First-principles data

We ran r2SCAN+rVV10 on alpha-KNO3 (Pnma) and found that its bulk modulus is 23 GPa.
When monoclinic Ca$_2$Pt$_2$Ga$_3$Sn intermetallic (Cm) is calculated with r2SCAN meta-GGA, the bulk modulus is 75 GPa.
When tetragonal Sc$_2$Ni$_2$In intermetallic (P4/mbm) is calculated with r2SCAN meta-GGA, the bulk modulus is 107 GPa.
We ran r2SCAN meta-GGA on rhombohedral Sc$_2$BiAs (scandium bismuth arsenide) (R-3m) and found that its bulk modulus is 77 GPa.
We ran r2SCAN meta-GGA on tetragonal Mg$_3$Cu$_2$ intermetallic (P4/mbm) and found that its bulk modulus is 64 GPa.
When triclinic TiV$_{15}$O$_{24}$ (titanium vanadium oxide) (P1) is calculated with r2SCAN+U, the bulk modulus is 218 GPa.
We ran r2SCAN meta-GGA on stannite-type Cu$_2$HgSnSe$_4$ and found that its bulk modulus is 60 GPa.
When triclinic Cu$_2$CdGeSe$_2$S$_2$ (P1) is calculated with PET-OMat-S (machine-learned potential), the bulk modulus is 60 GPa.
As measured, Hf2SnC (P63/mmc) has a bulk modulus of 169 GPa (MAX phase). When Hf2SnC MAX phase (P63/mmc) is calculated with DFT (PBE), the bulk modulus is 137 GPa.
When monoclinic MgHgS$_2$ (magnesium mercury sulfide) (Cm) is calculated with r2SCAN meta-GGA, the bulk modulus is 58 GPa.
We ran r2SCAN meta-GGA on monoclinic MnIr$_2$ intermetallic (Cm) and found that its bulk modulus is 252 GPa.
When cubic Ca$_2$TiGeO$_6$ (Fm-3m) is calculated with DFT-LDA, the bulk modulus is 213 GPa.
When rhombohedral Ga$_7$As$_6$Sb (R3m) is calculated with DFT (PBEsol), the bulk modulus is 65 GPa.
When rhombohedral Pt$_2$Cu$_3$ intermetallic (R-3m) is calculated with HSE06 hybrid DFT, the bulk modulus is 188 GPa.
When tetragonal Ba$_2$Nb$_4$O$_7$ (barium niobium oxide) (P4/mmm) is calculated with r2SCAN meta-GGA, the bulk modulus is 157 GPa.
When Hf3Zr2Mn (Cmmm) is calculated with r2SCAN meta-GGA, the bulk modulus is 115 GPa.
When tetragonal MgNbRh$_2$ intermetallic (I4/mmm) is calculated with r2SCAN meta-GGA, the bulk modulus is 192 GPa.
When monoclinic Rh$_4$SbAs$_3$ (Pm) is calculated with r2SCAN meta-GGA, the bulk modulus is 160 GPa.
We ran r2SCAN meta-GGA on tetragonal La$_2$Ni$_3$AlSi$_4$ (lanthanum nickel aluminum silicide) (P-4m2) and found that its bulk modulus is 123 GPa.
When triclinic Ca$_7$Ge$_9$O$_{24}$ (P1) is calculated with r2SCAN meta-GGA, the bulk modulus is 118 GPa.
We ran r2SCAN meta-GGA on rhombohedral Ca$_4$Mg$_3$In intermetallic (R-3m) and found that its bulk modulus is 29 GPa.
We ran r2SCAN meta-GGA on EuNi2P4 (Fddd) and found that its bulk modulus is 116 GPa.
When tetragonal ZrTi$_3$Zn$_4$ intermetallic (P4mm) is calculated with DFT (PBEsol), the bulk modulus is 112 GPa.
We ran r2SCAN+rVV10 on cubic CaYIr$_4$ intermetallic (F-43m) and found that its bulk modulus is 205 GPa.